HSE06 with spin–orbit coupling run on MoSeS (P-3m1), electrons finished: thermoelectric power (TEP) at room temperature with doping of 1e+18 per cubic centimetre = -593 uV/K, thermoelectric power (TEP) at room temperature with doping of 1e+19 per cubic centimetre = -396 uV/K, thermoelectric power (TEP) at room temperature with doping of 1e+20 per cubic centimetre = -210 uV/K, thermoelectric power (TEP) at room temperature with doping of 1e+21 per cubic centimetre = -83 uV/K